rev-vdW-DF2 run on NaZnAs in P4/nmm finished: volume of the conventional unit cell = 122.2 Å³, number of formula units Z = 2